At the r²SCAN level, LaScZn3 [Cmcm] shows a ΔE_hull of 63 meV per atom, a crystal binding energy relative to isolated atoms of 2.81 eV/atom, a density of states at the Fermi level of 0.74 per eV per atom, an unenhanced Sommerfeld coefficient γ of 8.70 mJ/(mol K²) and a crystal density of 5.98 g/cm³.
At the r²SCAN level, hexagonal GaMg4Pt2Si [P-6m2] shows a ΔE_hull of 0.0 meV per atom, a crystal binding energy relative to isolated atoms of 3.91 eV/atom, a density of states at the Fermi level of 0.15 per eV per atom, an unenhanced Sommerfeld coefficient γ of 2.80 mJ/(mol K²), a crystal density of 7.03 g/cm³ and a ΔEf with SOC of -0.690 eV/atom.
At the r²SCAN level, tetragonal AlMg4Sc5 [P4/mmm] shows a ΔE_hull of 12 meV per atom, a crystal binding energy relative to isolated atoms of 3.19 eV/atom, a density of states at the Fermi level of 0.80 per eV per atom, an unenhanced Sommerfeld coefficient γ of 18.7 mJ/(mol K²) and a crystal density of 2.59 g/cm³.
At the r2SCAN, harmonic, at constant volume level, trigonal N2SrZn2 [P-3m1] shows a Cv (r2SCAN, harmonic, T = 298 K) of 106.5 J/(mol K).
According to PBEsol+DMFT, orthorhombic Ag5AuTi4 [Amm2] has a linear specific heat coefficient γ of 49.48 mJ/(mol K²).
At the r²SCAN level, the PdAl2 crystal shows a (V_compound − V_elements)/V_elements of 9.94 %, a heat of formation of -184.5 kJ/mol, an energy above the convex hull of competing phases of 11.4 kJ/mol, an elastic modulus (E) of 106 GPa, an inverse volume compressibility of 120 GPa and a shear modulus of 39 GPa.
According to r2SCAN+rVV10, BaAg5Se4 [Immm] has a ΔE_hull of 97 meV per atom, a crystal binding energy relative to isolated atoms of 3.38 eV/atom, a density of states at the Fermi level of 0.40 per eV per atom, an unenhanced Sommerfeld coefficient γ of 9.5 mJ/(mol K²) and a crystal density of 6.80 g/cm³.
According to PBEsol+DMFT, tetragonal IrTi (uniaxial strain ε = -0.8% along [110]) has a linear specific heat coefficient γ of 5.630 mJ/(mol K²).
At the r²SCAN level, cubic AgF6Po [Fm-3m] shows a ΔE_hull of 60 meV per atom, a crystal binding energy relative to isolated atoms of 3.19 eV/atom, a density of states at the Fermi level of 0.17 per eV per atom, an unenhanced Sommerfeld coefficient γ of 3.28 mJ/(mol K²), a crystal density of 4.38 g/cm³ and a ΔEf with SOC of -1.803 eV/atom.
According to r²SCAN, Y2RhSe [Cmcm] has a ΔE_hull of 24 meV per atom, a crystal binding energy relative to isolated atoms of 5.49 eV/atom, a density of states at the Fermi level of 0.63 per eV per atom, an unenhanced Sommerfeld coefficient γ of 5.92 mJ/(mol K²) and a crystal density of 6.51 g/cm³.
According to PBEsol+DMFT, CoV2Si2 [P4/mbm] has a linear specific heat coefficient γ of 31.065 mJ/(mol K²).
At the r2SCAN, harmonic, at constant volume level, monoclinic rubidium niobate (RbNbO3) [Cc] shows a Cv (r2SCAN, harmonic, T = 298 K) of 100.0 J/(mol K).
According to r2SCAN+U+rVV10, orthorhombic BrCl4Mn2 [Fdd2] has a ΔE_hull of 126 meV per atom, a density of states at the Fermi level of 0.17 per eV per atom, an unenhanced Sommerfeld coefficient γ of 2.87 mJ/(mol K²) and a crystal density of 3.28 g/cm³.
According to r2SCAN+rVV10, monoclinic As2AuBa6N [P21/c] has a ΔE_hull of 80 meV per atom, a crystal binding energy relative to isolated atoms of 3.76 eV/atom, a density of states at the Fermi level of 0.21 per eV per atom, an unenhanced Sommerfeld coefficient γ of 5.0 mJ/(mol K²), a crystal density of 5.63 g/cm³ and a ΔEf with SOC of -0.950 eV/atom.
At the r²SCAN level, orthorhombic MgNiSn [Pnma] shows a ΔE_hull of 0.0 meV per atom, a crystal binding energy relative to isolated atoms of 3.48 eV/atom, a density of states at the Fermi level of 0.40 per eV per atom, an unenhanced Sommerfeld coefficient γ of 2.79 mJ/(mol K²), a crystal density of 6.05 g/cm³ and a ΔEf with SOC of -0.275 eV/atom.
According to r²SCAN, Mg3Cu2Zn2P4 [P-3m1] has a ΔE_hull of 27 meV per atom, a crystal binding energy relative to isolated atoms of 3.15 eV/atom, a density of states at the Fermi level of 0.04 per eV per atom, an unenhanced Sommerfeld coefficient γ of 1.1 mJ/(mol K²) and a crystal density of 4.22 g/cm³.
At the r²SCAN level, orthorhombic N3SrTi2 [Immm] shows a ΔE_hull of 48 meV per atom, a crystal binding energy relative to isolated atoms of 5.93 eV/atom, a density of states at the Fermi level of 0.36 per eV per atom, an unenhanced Sommerfeld coefficient γ of 5.04 mJ/(mol K²) and a crystal density of 4.98 g/cm³.
At the r²SCAN level, tetragonal CoGa2Rh [P4/mmm] shows a ΔE_hull of 22 meV per atom, a crystal binding energy relative to isolated atoms of 4.40 eV/atom, a density of states at the Fermi level of 0.27 per eV per atom, an unenhanced Sommerfeld coefficient γ of 2.56 mJ/(mol K²) and a crystal density of 9.74 g/cm³.
At the PBEsol+DMFT level, cubic MoNb6Sn [Pm-3] shows a linear specific heat coefficient γ of 12.192 mJ/(mol K²).
At the PBEsol+DMFT level, rhombohedral CoNi2RuSi8 [R-3m] shows a linear specific heat coefficient γ of 7.57 mJ/(mol K²).
According to r2SCAN+rVV10, trigonal AgTe2Y [P3m1] has a phonon entropy Sph(50 K) of 37.6 J/(mol K), a phonon entropy Sph(100 K) of 85.2 J/(mol K), a phonon entropy Sph(200 K) of 147.2 J/(mol K), a phonon entropy Sph(298 K) of 185.6 J/(mol K), a phonon entropy Sph(600 K) of 254.8 J/(mol K) and a phonon entropy Sph(1000 K) of 305.6 J/(mol K).
According to r²SCAN, monoclinic HfS17Th8 [C2/m] has a ΔE_hull of 23 meV per atom, a crystal binding energy relative to isolated atoms of 6.25 eV/atom, a density of states at the Fermi level of 0.26 per eV per atom, an unenhanced Sommerfeld coefficient γ of 15.9 mJ/(mol K²), a crystal density of 6.79 g/cm³ and a ΔEf with SOC of -2.239 eV/atom.
At the r²SCAN level, HgTh2N2 [I4/mmm] shows a ΔE_hull of 0.0 meV per atom, a crystal binding energy relative to isolated atoms of 5.90 eV/atom, a density of states at the Fermi level of 0.32 per eV per atom, an unenhanced Sommerfeld coefficient γ of 3.75 mJ/(mol K²), a crystal density of 10.59 g/cm³ and a ΔEf with SOC of -1.531 eV/atom.
At the r²SCAN level, hexagonal Ba3CoN3 [P63/m] shows a ΔE_hull of 0.0 meV per atom, a crystal binding energy relative to isolated atoms of 4.22 eV/atom, a density of states at the Fermi level of 0.15 per eV per atom, an unenhanced Sommerfeld coefficient γ of 2.52 mJ/(mol K²) and a crystal density of 5.34 g/cm³.